Calculated properties

tetragonal Ti-Mn-Fe compound Ti3MnFe2 [P4/mmm, no. 123]
functional: TM
volume of the unit cell (Z = 1): 76.20 Å³

rhombohedral SnAs2Se2Te2 [R3m, no. 160]
functional: r²SCAN+rVV10
volume of the unit cell (hexagonal axes): 556.2 Å³
number of atoms in the cell: 21

tetragonal LuGeSi [I41/amd, no. 141]
functional: PBE
volume of the unit cell (24 atoms): 466.6 Å³
volume per atom: 19.44 Å³

pyrochlore Mo2Y2O7
functional: r2SCAN
volume of the unit cell (Z = 8): 1085 Å³